First-principles data

SnRhCa<sub>2</sub>O<sub>6</sub> (space group P2<sub>1</sub>/c) was studied in DFT (r2SCAN), where its calculated E<sub>g</sub> (direct) equals 0.32 eV and its calculated band gap with SOC equals 0.25 eV.
Within r2SCAN+rVV10, NbAgBaSe<sub>4</sub> (space group P2<sub>1</sub>/m) is found to have a mean Ag Bader volume of 21.8 Å³, a mean Ba Bader volume of 28.3 Å³, a mean Nb Bader volume of 15.0 Å³ and a mean Se Bader volume of 33.8 Å³.
Pt<sub>3</sub>CoO<sub>6</sub> (space group Cmmm) (transition: Néel) was studied in HSE06 fit to orders, Monte Carlo, where its T_N (HSE06, fit to magnetic configurations) equals 6 K.
Ru<sub>5</sub>VSc<sub>2</sub>Si<sub>2</sub> (space group P4/mbm) was studied in DFT (r2SCAN), where its average interband dielectric loss factor ε″ over the 800–2500 nm band equals 18.
Within DFT-PBEsol, ZnAgCdPt (space group P4mm) (remark: without LO-TO splitting) is found to have a highest phonon wavenumber at q = 0 (without LO–TO splitting) of 189 cm^-1.
GaAg<sub>4</sub>La (space group F-43m) was studied in DFT (r2SCAN), where its nearest-neighbour spacing d(Ag–Ag) equals 2.78 Å, its d<sub>NN</sub>(Ag–Ga) equals 3.27 Å and its d<sub>NN</sub>(La–Ag) equals 3.28 Å.
a CaIn<sub>2</sub>P<sub>2</sub> (0001)/trigonal lanthanum oxide (0001) stack was studied in r2SCAN+rVV10 with HSE06 band edges, where its valence band offset (CaIn<sub>2</sub>P<sub>2</sub> relative to La<sub>2</sub>O<sub>3</sub>) equals 2.53 eV and its conduction band offset (CaIn<sub>2</sub>P<sub>2</sub> relative to La<sub>2</sub>O<sub>3</sub>) equals -1.60 eV.
AlNi<sub>3</sub>YB (space group P6/mmm) was studied in DFT (r2SCAN), where its mean Y Bader volume equals 14.5 Å³, its mean Ni Bader volume equals 15.4 Å³, its mean Al Bader volume equals 8.5 Å³ and its mean B Bader volume equals 8.0 Å³.